Simulation summary

r2SCAN+U predicts that Ba4 Ni1 O12 Tc2 (R3̄m) has a valence band effective density of states Nv at 300 K of 4.1e+20 per cm³, a valence-band separation Ev1 − Ev2 within the VBM spin channel of 0.00 eV and an energy separation between the spin-up and spin-down valence-band maxima of 0.05 eV. r2SCAN+rVV10 gives Cl6 K1 Pt1 (C2/c) a Js of 0.051 T and a Fermi-level spin polarization of -43 %. r2SCAN+rVV10 with HSE06 band edges predicts that a WSSe/MoTe₂ van der Waals heterostructure has a band offset CBM(WSSe) − CBM(MoTe₂) of 0.376 eV. r2SCAN+SOC gives Al1 Ge1 Ta4 (I422) a heat of formation of -0.3 eV atom⁻¹.